{"compound": "triclinic Ba2Fe7O18", "space_group": "P-1, #2", "method": "r2SCAN+U", "bulk modulus [GPa]": 123}
{"compound": "tetragonal CsMgAs", "space_group": "P4/nmm, #129", "method": "r2SCAN+rVV10", "hole mass (in the ab plane) [m_e]": 0.60, "hole mass (along c) [m_e]": 5.6}
{"compound": "trigonal PoSe2", "space_group": "P-3m1, #164", "method": "HSE06+D3", "magnetic moment [μB per atom]": 0.00}
{"compound": "Al2O3", "space_group": "Pna21", "system": "electrons", "method": "r2SCAN+SOC", "Seebeck coefficient at 600 K (doping 1e+18 per cm³) [μV/K]": -463, "Seebeck coefficient at 600 K (doping 1e+19 per cm³) [μV/K]": -268, "Seebeck coefficient at 600 K (doping 1e+20 per cm³) [μV/K]": -102}
{"compound": "orthorhombic VWB4", "space_group": "Pmmm, #47", "system": "uniaxial [100] strain of -1%", "method": "PBEsol", "density of states within about 0.2 eV of the Fermi level [states/eV per atom]": 0.447, "energy relative to the unstrained cell [meV/atom]": 1.478, "uniaxial stress, positive in tension [GPa]": -5.723}
{"compound": "BaYBS4", "space_group": "P21/m", "method": "HSE06", "electronic permittivity": 5.20, "refractive index": 2.28, "birefringence": 0.092, "reflectance below the gap": 0.152, "electronic polarisability [Å³ per formula unit]": 21.6}
{"compound": "ruarsite (RuAsS)", "space_group": "P2_1/c, #14", "method": "HSE06+SOC", "undoped conductivity over relaxation time (best conducting, 900 K) [×10¹⁸ per Ω m s]": 0.0013, "undoped conductivity over relaxation time (second, 900 K) [×10¹⁸ per Ω m s]": 0.0011, "undoped conductivity over relaxation time (third, 900 K) [×10¹⁸ per Ω m s]": 0.0011}
{"compound": "alpha-quartz SiO2", "space_group": "P3221", "system": "As on Si's site next to Ga on Si's site", "method": "HSE06", "transition level above valence band (+1/0) [eV]": 0.49, "transition level below conduction band (+1/0) [eV]": 7.30, "transition level above valence band (0/-2) [eV]": 5.50, "transition level below conduction band (0/-2) [eV]": 2.28}
{"compound": "Li3Cu2Al5S10", "space_group": "P21", "method": "r2SCAN", "electron self-trapping energy [eV]": 0.06, "depth of the self-trapped electron's level [eV]": 1.44}
{"compound": "In2ZrCl6", "space_group": "R-3", "system": "on the lattice of In2ZrBr6", "method": "rev-vdW-DF2", "calculated band gap [eV]": 2.83}
{"compound": "rhombohedral Nb2V3Fe", "space_group": "R-3m, #166", "method": "r2SCAN", "formation energy [eV per atom]": -0.07}
{"compound": "amorphous B42H23Si23N12 at 1.703 g/cm³", "method": "r2SCAN+rVV10", "remark": "a learned potential made the glass; this method failed its lab check; its conductivities tend to be low", "Allen-Feldman thermal conductivity (100 K) [W/(m K)]": 0.278, "Allen-Feldman thermal conductivity (150 K) [W/(m K)]": 0.382, "Allen-Feldman thermal conductivity (200 K) [W/(m K)]": 0.451, "Allen-Feldman thermal conductivity (250 K) [W/(m K)]": 0.499, "Allen-Feldman thermal conductivity (400 K) [W/(m K)]": 0.577, "Allen-Feldman thermal conductivity (500 K) [W/(m K)]": 0.603}